{"formula": "rhombohedral GaZn2Ag", "sg": "R3m", "xc": "r2SCAN meta-GGA", "unit cell volume (hexagonal axes) [Å³]": 190.0, "number of atoms in the cell": 12}
{"formula": "hexagonal AcCsSe2", "sg": "P6_3/mmc", "xc": "HSE06 hybrid DFT", "unit cell volume (Z = 2) [Å³]": 309.8, "volume per atom [Å³]": 38.73}
{"formula": "orthorhombic AuTlO3", "sg": "Pnma", "xc": "r2SCAN meta-GGA", "unit cell volume [Å³]": 293.2, "number of formula units Z": 4}
{"formula": "trigonal Cd3Se2Te", "sg": "P-3m1", "xc": "DFT (PBEsol)", "unit cell volume [Å³]": 143.4, "number of formula units Z": 1}
{"formula": "Li2CdCl4", "sg": "C2", "xc": "r2SCAN+rVV10", "unit cell volume (28 atoms) [Å³]": 610.1}
{"formula": "cubic PbCaK2I6", "sg": "Fm-3m", "xc": "r2SCAN meta-GGA", "unit cell volume (40 atoms) [Å³]": 1948}
{"formula": "Ba4CaS5", "sg": "R-3m", "xc": "r2SCAN+rVV10", "unit cell volume (hexagonal axes) [Å³]": 916.5, "number of atoms in the cell": 30}
{"formula": "tetragonal SiSn", "sg": "I-4m2", "xc": "GFN1-xTB (tight binding)", "unit cell volume [Å³]": 75.62, "number of formula units Z": 2}